{"compound": "tetragonal AlAuAt4", "space_group": "I-4", "method": "HSE", "calculated least direct gap [eV]": 2.28, "calculated band gap with spin-orbit coupling [eV]": 1.33, "calculated least direct gap with spin-orbit coupling [eV]": 1.33}
{"compound": "monoclinic CdZn5MgTe7", "space_group": "Cm", "method": "HSE", "lowest optical phonon at the zone centre (negative if imaginary) [cm⁻¹]": 29.47}
{"compound": "orthorhombic Ca2Sn(001)/tetragonal Ba2OTe(001) interface", "method": "r²SCAN+rVV10 with HSE06 band edges", "valence offset (film less substrate) [eV]": 2.70, "conduction offset (film less substrate) [eV]": 0.666}
{"compound": "rhombohedral Fe2La5B6", "space_group": "R-3m", "method": "r²SCAN", "electrons per atom (filled shells, La 5d)": 2.3, "band centre from the Fermi level (filled shells, La 5d) [eV]": -1.78, "electrons per atom (filled shells, La 4f)": 0.2, "band centre from the Fermi level (filled shells, La 4f) [eV]": -1.40, "electrons per atom (filled shells, Fe 3d)": 6.7, "band centre from the Fermi level (filled shells, Fe 3d) [eV]": -2.32}
{"compound": "triclinic BiBa2O4", "space_group": "P1", "system": "N_O, site 1a at 0.66 0.68 0.86, in the growth that favours it most", "method": "r²SCAN with HSE06 band edges", "remark": "further charges may be stable", "formation energy with Fermi level at valence band top (charge -1) [eV]": 4.24}
{"compound": "triclinic MgCoO5P", "space_group": "P-1", "method": "r²SCAN+U", "electron mass (along c) [m_e]": 2.3}
{"compound": "rhombohedral Ge2TeSe", "space_group": "R-3m", "method": "HSE06 + spin-orbit coupling", "undoped carriers of each sign (300 K) [per cm³]": 4.8e+14, "undoped carriers of each sign (600 K) [per cm³]": 1.8e+17, "undoped carriers of each sign (900 K) [per cm³]": 2.4e+18}
{"compound": "rhombohedral ScLa4", "space_group": "R-3m", "method": "HSE", "density of states within about 0.2 eV of the Fermi level [states/eV per atom]": 1.120}
{"compound": "NiAs-type SnIr", "space_group": "P63/mmc", "method": "r²SCAN+D3(BJ)-ATM", "density of states within about 0.4 eV of the Fermi level [states/eV per atom]": 0.390}
{"compound": "glassy Al40O60", "system": "Sc_Al, mean over sites", "method": "HSE", "remark": "this method failed its lab check; a learned potential made the glass; the carrier often lies away from the defect", "transition level above valence band (+1/0) [eV]": 0.55, "transition level below conduction band (+1/0) [eV]": 4.91}
{"compound": "triclinic IrAuF6", "space_group": "P-1", "method": "r²SCAN+rVV10", "volume [Å³ per atom]": 14}
{"compound": "rhombohedral NbMgI4", "space_group": "R-3m", "system": "on the lattice of MgVI4", "method": "r²SCAN+D3(BJ)", "lowest optical phonon at the zone centre (negative if imaginary) [cm⁻¹]": 18.66}
{"compound": "tetragonal AuNiMg2N", "space_group": "P4/mmm", "method": "r²SCAN", "absorption of a small sphere in water (400 to 700 nm) [μm²/μm³]": 20, "absorption of a small sphere in water (700 to 1350 nm) [μm²/μm³]": 4.9}
{"compound": "tetragonal Sc2Mg2N2SO", "space_group": "I4/mmm", "method": "PBEsol+D3(BJ)-ATM", "remark": "doubtful: the cell and its end members may not have kept one structure", "energy of mixing from MgScNO and MgScNS in the P4/mmm structure [meV/atom]": 47.70}
{"compound": "monoclinic HfGe2O6", "space_group": "C2/c", "system": "Sb_Ge", "method": "r²SCAN with HSE06 band edges", "transition level above valence band (+1/-1) [eV]": 3.77, "transition level below conduction band (+1/-1) [eV]": 2.19}
{"compound": "Mg3Ga4Al4", "space_group": "Immm", "method": "r²SCAN", "resistivity times mean free path along worst axis [×10⁻¹⁶ Ω m²]": 17.4}
{"compound": "tetragonal Ag3CrS4", "space_group": "I-42m", "system": "As_S, 1 in 16", "method": "PET-OMat-S (machine-learned potential)", "substitution energy [eV]": 1.2}
{"compound": "cubic SnFeW", "space_group": "F-43m", "method": "r²SCAN", "distance to the next valence band [eV]": 0.00}
{"compound": "glassy Ga14Si9S67Te10", "method": "r²SCAN+D3", "remark": "a learned potential made the glass", "formation energy [eV/atom]": -0.358}
{"compound": "orthorhombic AlSr3Sb3", "space_group": "Cmce", "system": "electrons", "method": "HSE06 + spin-orbit coupling", "Seebeck coefficient at 600 K (doping 1e+18 per cm³) [μV/K]": -497, "Seebeck coefficient at 600 K (doping 1e+19 per cm³) [μV/K]": -304, "Seebeck coefficient at 600 K (doping 1e+20 per cm³) [μV/K]": -148, "Seebeck coefficient at 600 K (doping 1e+21 per cm³) [μV/K]": -57}
{"compound": "tetragonal MnK3H5", "space_group": "I4/mcm", "method": "r²SCAN", "energy above hull [meV/atom]": 0.0, "cohesive energy [eV/atom]": 2.18, "density [g/cm³]": 1.79}
{"compound": "orthorhombic AuIrTi", "space_group": "Cmcm", "method": "r²SCAN", "plasma frequency [eV]": 3.62, "rms Fermi velocity [×10⁵ m/s]": 4.64, "resistivity times mean free path [×10⁻¹⁶ Ω m²]": 18.0, "lowest plasma frequency [eV]": 2.34, "highest plasma frequency [eV]": 4.20, "resistivity times mean free path along best axis [×10⁻¹⁶ Ω m²]": 13.3}
{"compound": "monoclinic CdMg2Se3", "space_group": "Cc", "system": "Cd_Se, site 4a at 0.37 0.09 0.12", "method": "r²SCAN+rVV10 with HSE06 band edges", "zero phonon line (hole capture at charge +1) [eV]": 1.75, "relaxation energy (hole capture at charge +1) [eV]": 0.72, "mean phonon energy (hole capture at charge +1) [meV]": 16, "classical barrier to nonradiative capture (hole capture at charge +1) [eV]": 0.37, "emission peak if radiative (hole capture at charge +1) [eV]": 1.03, "emission width at 300 K (hole capture at charge +1) [eV]": 0.46}
{"compound": "orthorhombic Al4PdRuY2", "space_group": "Amm2", "method": "r²SCAN", "electrons per atom (filled shells, Al 3p)": 2.2, "band centre from the Fermi level (filled shells, Al 3p) [eV]": -2.80}
{"compound": "tetragonal Fe3Na5F14", "space_group": "P4/mnc", "method": "r²SCAN+U shifted to the HSE06 gap", "refractive index at long wavelengths": 1.46, "electronic permittivity": 2.14, "refractive index at 589 nm": 1.48, "birefringence at long wavelengths": 0.011, "birefringence at 589 nm": 0.012, "Abbe number": 43}
{"compound": "MgB12", "system": "sheet", "method": "GGA-PBEsol", "energy of formation [eV per atom]": 1.0}
{"compound": "tetragonal Au3Pd2", "space_group": "P4/mmm", "method": "r²SCAN", "remark": "elastically unstable", "elastic constant (C11) [GPa]": 161, "elastic constant (C12) [GPa]": 166, "elastic constant (C13) [GPa]": 158, "elastic constant (C33) [GPa]": 173, "elastic constant (C44) [GPa]": 80.1, "elastic constant (C66) [GPa]": 94.9}
{"compound": "Cd4Se3S", "space_group": "Pmn21", "system": "Fe on Cd's site, site 2a at 0 0.83 0.48", "method": "r²SCAN+rVV10 with HSE06 band edges", "zero phonon line (hole capture at charge 0) [eV]": 0.91, "relaxation energy (hole capture at charge 0) [eV]": 0.22, "mean phonon energy (hole capture at charge 0) [meV]": 26, "lower bound on the Huang Rhys factor (hole capture at charge 0)": 8.3, "classical barrier to nonradiative capture (hole capture at charge 0) [eV]": 0.55, "emission peak if radiative (hole capture at charge 0) [eV]": 0.69}
{"compound": "Ag4CdSi2S7", "space_group": "Cc", "method": "r²SCAN with HSE06 band edges", "p type limit above valence band [eV]": 0.33, "n type limit below conduction band [eV]": 1.34}
{"compound": "rhombohedral SrGe7P12", "space_group": "R-3", "system": "(11-20) face, a half-occupied layer of SrGe termination above P", "method": "r²SCAN", "outer atoms move out from slab middle (Sr) [Å]": -0.75, "outer atoms move out from slab middle (Ge) [Å]": 0.01}
{"compound": "monoclinic Sc6Si2TeSe3", "space_group": "C2/m", "method": "r²SCAN", "unscreened plasma energy of free electrons [eV]": 3.36, "least unscreened plasma energy over polarisations [eV]": 2.66, "lowest plasmon [eV]": 17.27, "sunlight absorbed by an opaque piece [%]": 59, "daylight through a 10 nm film [%]": 41, "width of hyperbolic range [eV]": 0.00}
{"compound": "hexagonal Ga3Zr5S", "space_group": "P63/mcm", "method": "r²SCAN", "quadrupole coupling size (S) [MHz]": 4.87, "highest NQR line (S) [MHz]": 2.43}